Calculated properties

formula, space group, theory, result
orthorhombic W2Mo3, Fmmm, PET-OMat-S (machine-learned potential), cell volume 319.0 Å³; number of formula units Z 4
tetragonal AgTeAt, P41, DFT (r2SCAN), cell volume (12 atoms) 437.3 Å³
monoclinic LiLa(CN2)2, P21/m, DFT (r2SCAN), cell volume 204.5 Å³; number of formula units Z 2
monoclinic Bi2TaO5, P2/c, r2SCAN+rVV10, cell volume (64 atoms) 968.3 Å³
MgYAu2, Fm-3m, SCAN+rVV10, cell volume (Z = 4) 316.7 Å³
rhombohedral ZrAl3C3, R3m, DFT (r2SCAN), cell volume (hexagonal axes) 246.5 Å³; number of formula units Z 3
rhombohedral Cd3BeS4, R-3m, DFT (PBEsol), cell volume (hexagonal axes) 427.1 Å³; number of formula units Z 3
monoclinic VRh, P2/m, DFT (r2SCAN), cell volume (Z = 3) 80.32 Å³
trigonal Ge3Sn4, P-3m1, MACE-MPA-0 (machine-learned potential), cell volume 177.7 Å³; number of formula units Z 1
Hf6PdSn2, P-62m, DFT (r2SCAN), cell volume (9 atoms) 190.8 Å³
monoclinic In3Al2GaS2Se4, Cm, PBE+D3(BJ), cell volume (Z = 2) 616.5 Å³; volume per atom 25.69 Å³
orthorhombic LaLuSe3, Cmcm, r2SCAN+rVV10, cell volume (Z = 4) 527.4 Å³